First-principles data

Compound; Symmetry; Functional; Result; expt.
Br6NpSn; P-31c; r2SCAN+U; "distance to the convex hull 76 meV atom⁻¹; D_calc 4.93 g/cc"; -
Cl2CuFeI2; P1; r2SCAN+U+rVV10; "distance to the convex hull 138 meV atom⁻¹; D_calc 4.13 g/cc; heat of formation with spin-orbit effects included -0.549 eV/atom"; -
LaSb3Te6; P21/m; r2SCAN+rVV10; "distance to the convex hull 33 meV atom⁻¹; E_coh per atom 3.31 eV/atom; D_calc 6.13 g/cc; heat of formation with spin-orbit effects included -0.537 eV/atom"; -
BaMnO7P2; P-1; r2SCAN+U; "distance to the convex hull 0.0 meV atom⁻¹; D_calc 4.16 g/cc"; -
brannerite-type magnesium metavanadate; C2/m; r2SCAN meta-GGA; "distance to the convex hull 13 meV atom⁻¹; E_coh per atom 5.78 eV/atom; D_calc 3.65 g/cc"; -
CrNaSe2; R-3m; r2SCAN meta-GGA; "distance to the convex hull 0.0 meV atom⁻¹; E_coh per atom 3.51 eV/atom; D_calc 4.67 g/cc"; -
NaPoTl; P4/nmm; r2SCAN+rVV10; "distance to the convex hull 23 meV atom⁻¹; E_coh per atom 2.54 eV/atom; D_calc 7.23 g/cc; heat of formation with spin-orbit effects included -0.485 eV/atom"; -
MgMnO4Zn; Imma; r2SCAN+U; "distance to the convex hull 0.0 meV atom⁻¹; D_calc 4.85 g/cc"; -
Li3Mn4O12Pa; Im-3; r2SCAN+U; "distance to the convex hull 91 meV atom⁻¹; D_calc 5.87 g/cc; heat of formation with spin-orbit effects included -2.304 eV/atom"; -
SrCuScS3; P21/m; r2SCAN meta-GGA; "distance to the convex hull 16 meV atom⁻¹; E_coh per atom 4.94 eV/atom; D_calc 3.88 g/cc"; -
SbS24Cl3; R3m; r2SCAN+rVV10; "distance to the convex hull 5 meV atom⁻¹; E_coh per atom 3.03 eV/atom; D_calc 2.26 g/cc; heat of formation with spin-orbit effects included -0.151 eV/atom"; -
cubic ruthenium diselenide; -; r2SCAN meta-GGA; "distance to the convex hull 0.0 meV atom⁻¹; E_coh per atom 4.31 eV/atom; D_calc 8.08 g/cc"; cohesive energy = 4.59 eV per atom (heats of formation), density = 8.25 g/cm³ (pyrite)
CaGe2S4; Pnma; r2SCAN meta-GGA; "distance to the convex hull 59 meV atom⁻¹; E_coh per atom 4.01 eV/atom; D_calc 3.06 g/cc"; -
CaSn(H2PO2)6; R-3; r2SCAN+rVV10; "distance to the convex hull 63 meV atom⁻¹; E_coh per atom 4.14 eV/atom; D_calc 2.39 g/cc; heat of formation with spin-orbit effects included -1.355 eV/atom"; -
AmBr5Cs2; Pnma; r2SCAN+rVV10; "distance to the convex hull 21 meV atom⁻¹; E_coh per atom 3.43 eV/atom; D_calc 4.83 g/cc; heat of formation with spin-orbit effects included -1.994 eV/atom"; -
C20H14F4N4O2; P-1; r2SCAN+rVV10; "distance to the convex hull 302 meV atom⁻¹; E_coh per atom 5.18 eV/atom; D_calc 1.72 g/cc"; -